We ran r²SCAN+rVV10 on C₃₄H₃₂Cl₄CuN₆O₂ (P1̄) and found that its energy above the convex hull is 284 meV atom⁻¹, its cohesive energy is 4.89 eV/atom and its crystal density is 1.57 g/cm^3. When YAl₆Si₁₈O₂N₃₀ (P1) is calculated with r2SCAN, the energy above the convex hull is 101 meV atom⁻¹, the cohesive energy is 5.93 eV/atom and the crystal density is 3.28 g/cm^3.